First-principles data

tetragonal PbCdLi$_2$O$_4$ (I$\bar{4}$2m)
functional: PBEsol
volume of the conventional unit cell (16 atoms): 202.2 Å³
volume per atom: 12.64 Å³

Sr2Fe5Pt12 (R-3m)
functional: r2SCAN
volume of the conventional unit cell (hexagonal axes): 956.5 Å³
number of atoms in the cell: 57